{"compound": "Nb2VC3", "space_group": "P-3m1, trigonal", "method": "mBEEF", "cell volume (Z = 1) [Å³]": 62.08}
{"compound": "YNiBi", "space_group": "P63mc, hexagonal", "method": "r2SCAN", "unit cell volume (18 atoms) [Å³]": 400.0, "volume per atom [Å³]": 22.22}
{"compound": "Hg2Sn2STe3", "space_group": "Pmmm", "method": "AM05", "unit cell volume [Å³]": 219.3, "number of formula units Z": 1}
{"compound": "Ag3Sn", "space_group": "P-6m2", "method": "r2SCAN", "conventional cell volume (4 atoms) [Å³]": 78.12, "volume per atom [Å³]": 19.53}